DFT results

We ran r²SCAN on amorphous hafnium lutetium zirconium oxide (Hf0.69Lu0.24Zr0.07O1.88) (remark: a learned potential made the glass) and found that its DC dielectric constant is 18.9.
We ran r²SCAN on NiAsSe (space group Pca21) and found that its electronic density of states at the Fermi level N(E_F) is 0.54 per eV per atom.
We ran r²SCAN on HoRh3B (space group Pm-3m) and found that its bare Drude plasma energy is 3.67 eV, its ħω of the lowest plasmon is 13.64 eV, its solar absorptance of an opaque sample is 48 %, its luminous transmittance of a 10 nm thick film is 16 % and its mean interband ε″ (800–2500 nm) is 14.
We ran r²SCAN on Sc3CO2 (space group Immm) and found that its average volume per atom is 11.6 A^3/atom.
We ran GGA-PBEsol on Rb2MnBr2Cl2 (space group I4/mmm) ((1,1) superlattice) (remark: not the ground state) and found that its bulk elastic modulus is 21 GPa.
When Ti4Mo3Ir (space group Pmmm) is calculated with r²SCAN, the bare Drude plasma energy is 6.11 eV, the smallest principal Drude plasma energy ħω_p is 5.08 eV, the ħω of the lowest plasmon is 11.24 eV, the plasmonic quality factor −ε_1/ε_2 at 633 nm is 0.09, the solar absorptance of an opaque sample is 35 % and the luminous transmittance of a 10 nm thick film is 19 %.
When Fe4Pt3Mn (space group Pmmm) is calculated with r²SCAN, the enthalpy of formation is -0.27 eV/atom.
When Ag3InZrTe4 (space group P-43m) is calculated with r2SCAN+rVV10, the energy offset between the first and second valence bands is 0.18 eV.